HSE06 run on BaAl4O7 (C2/c) finished: shortest Al–X distance (X in the first shell) = 1.722 Å, maximum first-shell bond length around aluminum = 1.810 Å